{"compound": "tetragonal LiAgIn2Se4", "space_group": "No. 82", "method": "r2SCAN+rVV10", "elastic shear modulus [GPa]": 13.6, "Young modulus [GPa]": 36.9, "Poisson's ratio": 0.36, "calculated density [g/cc]": 5.13, "hydrostatic bulk modulus [GPa]": 43.1, "elastic anisotropy (universal index)": 1.1}